First-principles data

Formula; System; Theory; Density of states within about 0.2 eV of the Fermi level [states/eV per atom]
CaInF6; (001) thin film, thickness: approx. 13 Å; DFT (r2SCAN); 2.052